Compound; Space group; measured; Theory; Remark; Result
Mg4In3Bi; Pmma, No. 51; -; DFT-r2SCAN; -; "perceptual lightness L* 90; CIE a* 1; b* (CIELAB color) -3; CIELAB chroma C* 3"
Cd5SSe4; I-4, No. 82; -; DFT-r2SCAN; -; "minimum optical phonon frequency ω_min at the Γ point (imaginary modes negative) 47.82 cm^-1; lattice thermal conductivity (κ_xx + κ_yy + κ_zz)/3 at room temperature 8.048 W/mK; lattice thermal conductivity perpendicular to the c axis at room temperature 8.257 W/mK; lattice thermal conductivity in the c direction at room temperature 7.630 W/mK; directionally averaged lattice thermal conductivity at room temperature without isotope scattering 8.267 W/mK"
Pd8SnSi2; C2/m, No. 12; -; DFT-r2SCAN; -; "EFG V_zz (Sn) -12.0 ×10²¹ V/m²; asymmetry parameter η of the Sn EFG tensor 0.56; EFG V_zz (Si) -1.01 ×10²¹ V/m²; asymmetry parameter η of the Si EFG tensor 0.17"
tetragonal BiOBr; P4/nmm; band gap = 2.7 eV (matlockite, indirect, approximate value); BLYP; it relaxed far from the starting structure; computed E_g 2.3 eV
Ga3N2As; I-4m2, No. 119; -; DFT-r2SCAN; -; atomic volume 15 Å3/atom
Sc3SiC; Pm-3m, No. 221; -; DFT-PBEsol; -; bulk modulus B_0 116 GPa
Nd3ReO7; Cmcm, No. 63; -; DFT-r2SCAN; -; "EFG V_zz (Re) -17.4 ×10²¹ V/m²; asymmetry parameter η of the Re EFG tensor 0.25; Re quadrupolar coupling constant C_Q (absolute value) 816 MHz; Re NQR frequency ν_NQR (highest line) 242 MHz"
LiU3O8; Amm2, No. 38; -; r2SCAN+U; -; "E above hull 2 meV per atom; crystallographic density D_x 8.19 g cm⁻³"